First-principles data

GaAlNP (P3m1), neutral P-on-N antisite, 36-atom cell, from the pure elements by PET-OMAD-S (machine-learned potential) => formation energy E_f 0.1 eV